Simulation summary

Sn3Ge3Pb4 [R3m] | HSE | formation energy from the elements: 0.20 eV atom⁻¹
tetragonal In3CuSb2Te2 [#115], T/K = 300 | r²SCAN+rVV10 | κL ∥ a (within one 100 nm grain): 3.7 W m⁻¹ K⁻¹ | b-axis lattice thermal conductivity of a single 100 nm grain: 3.7 W m⁻¹ K⁻¹ | intragrain lattice thermal conductivity along c for a grain size of 100 nm: 2.3 W m⁻¹ K⁻¹
tetradymite (Bi14Te13S8) | r²SCAN+rVV10 (remark: without LO-TO splitting) | highest optical phonon frequency at Γ: 228 1/cm
tetragonal AgPt2Mg [#139] | r²SCAN | principal EFG component Vzz at the Mg site: -0.96 ×10²¹ V/m² | ηQ(Mg): 0.00 | Mg quadrupolar coupling constant CQ (absolute value): 4.60 MHz | highest ν_NQR(Mg): 1.38 MHz | principal EFG component Vzz at the Ag site: -7.28 ×10²¹ V/m² | ηQ(Ag): 0.00
Ru7Co [P-6m2], (11-20) surface, 5.4 Å film | GGA-PBEsol | workfunction: 4.60 eV
CdIn2GeN4 [I-42m], wavelength: 850, thickness: 1200, diameter: 5, bias: 3.4, gap: HSE06, bands: hse06, hole mobility: 7 | a photodiode's simulation (drift-diffusion from r²SCAN and HSE06, with an input set by hand) (remark: with an input set by hand) | photodiode cut-off frequency: 51.28 GHz | quantum efficiency η at λ = 850 nm: 99 % | bandwidth × quantum efficiency: 50.93 GHz | photocurrent density at saturation: 3099.4 A/cm²
orthorhombic ScNbO4 (scandium niobate) [#30] | r²SCAN shifted to the HSE06 gap | n∞: 2.17 | clamped-ion dielectric permittivity ε(∞): 4.70 | optical constant n at 589 nm: 2.23 | double refraction at long wavelengths: 0.135 | optical anisotropy Δn (589 nm): 0.147 | Abbe no.: 29
rhombohedral graphite (C) [R-3m], -1% uniaxial strain along [11-20] | LDA | lowest Γ-point phonon frequency excluding acoustic modes (imaginary reported as negative): 879.6 1/cm
Zr4Fe2In5 [P2/m] | r²SCAN | second-order elastic constant C46: 1.3 GPa
tetragonal PtRhNi [#107] | r²SCAN | DOS at EF with SOC: 1.07 per eV per atom | cohesive energy per atom with spin-orbit coupling (SOC): 5.03 eV atom⁻¹
CaS(100) (Fm-3m) covered by CoAl(100) (Pm-3m) | r²SCAN+rVV10 | shortest interatomic distance across the interface: 2.35 angstrom | dipole potential step across the interface: 1.49 eV
tetragonal SnPt2HfCa [#119] | HISS | calculated energy gap: 0.00 eV